Calculated properties

r²SCAN run on SrZn(OH)4·H2O (P-1, No. 2) finished: calculated least direct gap = 4.22 eV
r²SCAN run on MnPt2Al4 (R-3m, No. 166) finished: net moment = 0.00 μB/atom
r2SCAN+rVV10 run on glassy Si0.63Al0.21P0.16O1.98 (remark: a learned potential made the glass) finished: density = 2.292 g/cm³, Young's modulus = 62.008 GPa, mean coordination of the cations = 4.020, mean bond length = 1.633 Å, formation energy = -2.887 eV/atom
r2SCAN+U run on Li4PbFeO6 (C2, No. 5) finished: electrons per atom (filled shells, Pb 6s) = 0.9, band centre from the valence band top (filled shells, Pb 6s) = -7.43 eV, electrons per atom (filled shells, Pb 6p) = 0.9, band centre from the valence band top (filled shells, Pb 6p) = -3.97 eV, electrons per atom (filled shells, Fe 3d) = 5.6, band centre from the valence band top (filled shells, Fe 3d) = -5.80 eV
r²SCAN run on SrAl2(P2O7)2 (P-1, No. 2), at 600 K finished: lattice thermal conductivity = 2.5 W/(m K), isotopically pure lattice thermal conductivity = 2.5 W/(m K), lattice thermal conductivity in 100 nm grains = 2.4 W/(m K), lattice thermal diffusivity = 0.83 mm²/s, isochoric heat capacity = 3.07 MJ/(m³ K), heat capacity weighted anharmonic linewidth percent of frequency = 3.2
r²SCAN run on Ga2AsP (110)–PdSi interface finished: interface energy = 0.786 J/m²
HSE06 run on Mg3TeO6 (R-3, No. 148) finished: calculated least direct gap = 5.34 eV, calculated band gap with spin-orbit coupling = 5.11 eV
r²SCAN run on ordered Mg0.5Zn0.5S0.5Se0.5 (R3m, No. 160), +3% biaxial strain in the (10-10) plane, other dimensions held finished: static permittivity = 8.7
r2SCAN+rVV10 run on KCmS2 (R-3m) finished: electron mass (in the ab plane) = 0.62 m_e, electron mass (along c) = 0.81 m_e
HSE06 + SOC run on LiSrSb (Pnma, No. 62) finished: undoped Seebeck coefficient (600 K) = 78 μV/K, undoped Seebeck coefficient (900 K) = 28 μV/K
r²SCAN run on ordered FeTe1.5S0.5 (Pm, No. 6) finished: site moments (S) = 0.05 μB
r2SCAN with HSE06 band edges run on ZrO2 (Pca21, No. 29), W_Zr defect (remark: further charges may be stable) finished: unpaired electrons (charge -4) = 0.00